Simulation summary

| Compound | Space group | System | Theory | Remark | Result |
|---|---|---|---|---|---|
| Bi1.267Ga0.733Te3 | R-3m | random alloy | r2SCAN+rVV10 | The cell didn't keep the structure that is given, since its atoms moved up to 1.1 Å from their sites, so its values are those of a distorted form | mean Bi–Te bond distance in the given structure 3.17 Å; mean Ga–Te bond distance in the given structure 3.13 Å |
| Nb0.75W0.25S2 | R3m, No. 160 | substitutionally disordered alloy | r2SCAN+rVV10 | The cell didn't keep the structure that is given, since the atoms of one kind of site moved 0.49 Å together, its atoms lie 0.40 Å (rms) from their sites and it was strained by 18%, so its values are those of a distorted form | mean Nb–S bond distance in the given structure 2.47 Å; mean W–S bond distance in the given structure 2.42 Å |